Calculated properties

rhombohedral TiRuO₃ in R3̄, No. 148; hybrid DFT (HSE06); unit cell volume (hexagonal axes): 309.6 Å³; number of formula units Z: 6; volume per atom: 10.32 Å³
tetragonal iron trigallide (FeGa₃) in P4₂/mnm, No. 136; MACE-MPA-0 (machine-learned potential); volume of the conventional unit cell (Z = 4): 253.4 Å³; volume per atom: 15.84 Å³
anti-Ruddlesden-Popper Sr4Sb2O in I4/mmm; DFT (PBE); unit-cell volume (14 atoms): 434.1 Å³; volume per atom: 31.01 Å³
triclinic Ba₇CaW₈N₂₄ in P1, No. 1; hybrid DFT (HSE06); unit cell volume (40 atoms): 658.4 Å³
monoclinic Pb₄NF₄Cl in Cm, No. 8; rVV10; unit cell volume: 447.0 Å³; number of atoms in the cell: 20; volume per atom: 22.35 Å³
SiGe7 in R3; DFT (r2SCAN); cell volume (hexagonal axes): 497.4 Å³; number of formula units Z: 3
orthorhombic ScFe₂Al₁₀ in Cmcm, No. 63; DFT (PBE); conventional cell volume (52 atoms): 793.5 Å³
trigonal Cu₂ZrP₂ in P3̄m1, No. 164; PET-OMAD-S (machine-learned potential); unit cell volume: 75.07 Å³; number of formula units Z: 1; volume per atom: 15.01 Å³
ZrWO4 in I41/amd; DFT (r2SCAN); cell volume V (24 atoms): 252.2 Å³
trigonal Zr₄S₂Se₅Te in P3m1, No. 156; DFT (LDA); conventional cell volume: 278.4 Å³; number of formula units Z: 1
tetragonal Ga₄BP₅ in I4̄m2, No. 119; AM05; volume of the unit cell: 370.9 Å³; number of atoms in the cell: 20
monoclinic C₂HgN₂Se₂ in P2₁/c, No. 14; rVV10; unit cell volume: 301.4 Å³; number of atoms in the cell: 14; volume per atom: 21.53 Å³